Simulation summary

Zr$_3$NiPd$_3$As$_4$ [Pm, no. 6] | r2SCAN meta-GGA | volume 18 Å³/atom
MgCoSi [Pnma, no. 62] | r2SCAN meta-GGA | magnetic moment 0.0 μB/atom